DFT-r2SCAN run on Ca2PdSn8 (P4/mmm) finished: main component Vzz of the EFG tensor at Ca = 0.27 ×10²¹ V/m², calcium electric field gradient (EFG) asymmetry parameter = 0.00, unsigned quadrupole coupling constant (QCC) of Ca = 0.264 MHz, highest Ca NQR frequency = 0.057 MHz
HSE06+D3(BJ) run on LuH2Br (R-3m) finished: lowest optical phonon frequency at Γ (imaginary shown as negative) = 48.13 cm-1